DFT results

[r²SCAN] a-(Ta₂O₅)₀.₂₉₁(TiO₂)₀.₃₉₇(SiO₂)₀.₂₇₈(La₂O₃)₀.₀₃₃ (remark: a learned potential made the glass): static dielectric constant = 18.144
[r2SCAN + SOC] triclinic Nb₃S₅ (space group P1, #1) (remark: The undoped crystal's own electrons and holes change the coefficient by 10 μV/K or more up to 10²⁰ per cm³ at 300 K, up to 10²⁰ at 600 K and up to 10²⁰ at 900 K, and the second set's often at heavier doping and lower temperature too. Those values hang on the overlap, and on giving electrons and holes the same relaxation time. r2SCAN can close a real gap. HSE06 gives these bands no gap): undoped Seebeck coefficient (third, 300 K) = -40 μV/K, undoped Seebeck coefficient (third, 600 K) = 35 μV/K, undoped Seebeck coefficient (third, 900 K) = 53 μV/K
[r²SCAN] NaNpP2O7 (space group C2): sizes of spin moments (with spin-orbit coupling, Np) = 3.29 μB, net spin moment (with spin-orbit coupling) = 3.87 μB per formula unit
[r²SCAN] tetragonal Ni₂ThB₂C (space group I4/mmm, #139): shear modulus = 72.0 GPa, Young's modulus = 193 GPa, Poisson ratio = 0.34, density = 9.26 g/cm³, hydrostatic bulk modulus = 199 GPa, universal anisotropy index = 0.62
[r2SCAN+rVV10] Mo4BS8Br3 (space group P-6): formation energy = -0.87 eV/atom
[r2SCAN + SOC] orthorhombic CrMnTl₂S₄ (space group Fddd, #70): magnetic anisotropy constant = 0.033 MJ/m³, magnetic anisotropy energy = 0.020 meV per magnetic atom
[r²SCAN] amorphous Fe64P20Ta16 (remark: a learned potential made the glass): density = 9.240 g/cm³, mean coordination = 12.2, mean bond length = 2.625 Å, formation energy = -0.144 eV/atom
[HSE06] orthorhombic Ti₂CaO₅ (space group Pbam, #55), Ti-on-Ca antisite defect (remark: further charges may be stable): transition level above valence band (+3/+2) = 1.15 eV, transition level below conduction band (+3/+2) = 3.14 eV, transition level above valence band (+2/+1) = 3.46 eV, transition level below conduction band (+2/+1) = 0.83 eV
[r2SCAN+rVV10] monoclinic B₃N₃I₂ (space group Cm, #8): density = 3.91 g/cm³, cohesive energy = 5.54 eV/atom
[r2SCAN+rVV10] triclinic C₁₀H₅ClF₂N₂OS (space group P-1, #2): electron mass (at 30° from [111]) = 2.7 m_e, electron mass (at 6° from [1−1−1]) = 12 m_e, electron mass (at 23° from b) = 48 m_e
[r2SCAN+rVV10] orthorhombic ThIn₂BaBr₈ (space group Pmmm, #47): theoretical least direct gap with spin-orbit coupling = 2.23 eV
[r²SCAN] hexagonal SnInCa (space group P6₃/mmc, #194): shear modulus = 24.5 GPa, Young's modulus = 61.4 GPa, Poisson ratio = 0.25, density = 5.27 g/cm³, hydrostatic bulk modulus = 39.1 GPa, universal anisotropy index = 0.33
[r2SCAN+DMFT at 600 K] tetragonal Nb₄Sr₄O₁₁ (space group P4/mmm, #123): magnetic ions' share of the states at the poorer edge of the gap by DMFT, taken as 0 if there is no gap or a wide band sets it = 0.00 %
[r²SCAN] monoclinic InPt₂SrGe (space group P2₁/m, #11): mean Bader charge (Sr) = 1.45 e, mean Bader charge (Pt) = -1.14 e, mean Bader charge (In) = 0.44 e, mean Bader charge (Ge) = 0.38 e
[GGA-PBEsol] orthorhombic ordered ScSb₀.₂P₀.₈ (space group Immm, #71): volume = 19.3 Å³/atom
[HSE06] BaCdSbP (space group I4/mmm): theoretical band gap = 0.00 eV